Simulation summary

formula & symmetry & case & theory & result \\
\hline
LiInF2 & I4/mcm & gap: HSE06, wavelength: 589, thickness: 500 & r²SCAN+rVV10 with independent particles and HSE06's gap & polarization anisotropy of the absorption onset 1.72 eV; photovoltaic efficiency limit for an absorber thickness of 500 nm 33.0 %; IPA optical dielectric constant 5.86 \\
alpha-copper iodate & - & - & r²SCAN+U with independent particles and r²SCAN+U's gap & polarization anisotropy of the absorption onset 0.11 eV; IPA optical dielectric constant 4.72; linear absorption coefficient at a wavelength of 589 nm 0.00 per μm \\